First-principles data

Formula & Space group & Theory & Shear modulus μ [GPa] & Elastic modulus (E) [GPa] & Poisson ratio (ν) & Mass density [g/cm^3] & Bulk modulus B [GPa] & Elastic anisotropy index Aᵁ \\
\hline
tetragonal Ga3Rh4MgCa2 & P-4m2, tetragonal & r2SCAN & 31.2 & 85.1 & 0.36 & 6.57 & 105 & 0.26 \\
AgS2O6F2 & P-1 & r2SCAN+rVV10 & 10.0 & 25.8 & 0.29 & 3.29 & 19.2 & 2.6 \\
P2SeO7 & Pa-3 & r2SCAN & 23.8 & 64.4 & 0.35 & 3.10 & 73.7 & 4.4 \\
tetragonal GaZn7La2 & P-4m2, tetragonal & r2SCAN & 37.6 & 96.9 & 0.29 & 6.89 & 76.5 & 0.87 \\
tetragonal Rh2GdSi2 & I4/mmm, tetragonal & r2SCAN & 99.8 & 248 & 0.24 & 8.48 & 162 & 0.17 \\
tetragonal SnGaO2F & P4mm, tetragonal & r2SCAN & 36.9 & 92.2 & 0.25 & 5.79 & 37.3 & 5.2 \\
CaLa2Ru & P21/m & r2SCAN & 11.2 & 29.4 & 0.31 & 5.08 & 24.4 & 2.5 \\
Ca3RhN3 & Cmcm & r2SCAN & 53.2 & 135 & 0.27 & 4.05 & 95.0 & 0.38 \\